Computed values

monoclinic Mg1 Se3 Zn2 [Cc, monoclinic]; DFT-r2SCAN; C$_{46}$: -9.3 GPa
cubic Ag1 In1 Mg1 Y1 [F$\bar{4}$3m, cubic]; DFT-r2SCAN; partial DOS of Y 4d states at E$_F$ per eV and Y atom: 0.61; partial DOS of Ag 4d states at E$_F$ per eV and Ag atom: 0.036; partial DOS of In 5s states at E$_F$ per eV and In atom: 0.011; partial DOS of In 5p states at E$_F$ per eV and In atom: 0.33
cubic Cl7 Cs2 P1 [Fm$\bar{3}$m, cubic]; r2SCAN+rVV10; nearest-neighbour P–Cl distance: 2.19 angstrom; shortest Cl–Cl distance: 3.02 angstrom; nearest-neighbour Cs–Cl distance: 3.71 angstrom
Cu2SnS3 [Imm2]; DFT-r2SCAN; number of electrons in occupied 3d states per Cu atom: 9.7; centre of gravity of the occupied Cu 3d states with respect to the Fermi energy: -2.29 eV; number of electrons in occupied 5s states per Sn atom: 1.3; centre of gravity of the occupied Sn 5s states with respect to the Fermi energy: -9.13 eV; number of electrons in occupied 5p states per Sn atom: 1.9; number of electrons in occupied 3p states per S atom: 4.8